Calculated properties

With r2SCAN with HSE06 band edges, we obtain for NbAl3/6H-SiC(0001) (remark: this method failed its lab check) an electron barrier of 1.22 eV and a hole barrier of 1.69 eV.